Simulation summary

Within r2SCAN with independent particles and HSE06's gap, at long wavelengths, Ba3CaMgSi2N6 [Cc] (gap: HSE06, wavelength: 589, thickness: 500) is found to have a zero-frequency IPA refractive index n(0) of 2.24 and an IPA birefringence Δn(0) in the static limit of 0.026.

Within r2SCAN with independent particles and HSE06's gap, at long wavelengths, Fe₂CoAs₂P₄ [P2₁/c] (gap: HSE06, wavelength: 248, thickness: 500) is found to have a zero-frequency IPA refractive index n(0) of 4.23 and an IPA birefringence Δn(0) in the static limit of 0.190.